[r2SCAN+rVV10] Cs(O₂)₄ (space group Immm): E_f = -0.42 eV per atom
[optB88-vdW] Pb₆CdSe₇ (lead cadmium selenide) (space group I4/mmm): E_f = -0.61 eV per atom